Q: What does r²SCAN give for Pb5Hf2Ti3O15 in Pmm2?
A: The volume of the conventional unit cell is 337.2 Å³ and the number of formula units Z is 1.

Task: estimate the HSE06 result for Li2MgNb4Ru4Ge4 in P-42m.
Answer: unit cell volume 223.0 Å³ and number of formula units Z 1